DFT results

crystal, space group, theory, remark, result
C26H30N8NiS4, P-1, r2SCAN+rVV10, -, energy above the ground-state hull 224 meV per atom; E_coh per atom 4.74 eV per atom; crystal density 1.52 g cm⁻³
Y2AuGa3, P3m1, r2SCAN, "metallic, and in good metals electrons carry most of the heat", B/G 1.61; speed of sound (longitudinal) 4.49 km/s; sound velocity vT (shear mode) 2.62 km/s; Debye sound velocity vD 2.90 km/s; Debye temperature 315 K; κ_min 0.72 W/mK